Calculated properties

Q: What does PET-OMat-S (machine-learned potential) give for Hf3VSi8 [C222]?
A: The conventional cell volume is 368.6 Å³ and the number of formula units Z is 2.